DFT results

Formula & Space group & Functional & Remark & Result \\
\hline
Ti2MoGe2 & C2/m & r²SCAN & - & theoretical density 6.885 g/cm³; mean distance to the closest neighbouring atom 2.573 Å; cell length a 12.62 Å; unit-cell edge length b 4.376 Å; c-axis lattice parameter 2.958 Å; β angle of the conventional unit cell 95.87 degrees \\
amorphous Si55Ca37Ti8 oxide & - & r²SCAN+rVV10 & a learned potential made the glass & density (d) 2.759 g/cm³; elastic modulus 69.285 GPa; mean cation coordination number 4.881; average bond length 2.009 Å; energy of formation -3.171 eV atom⁻¹ \\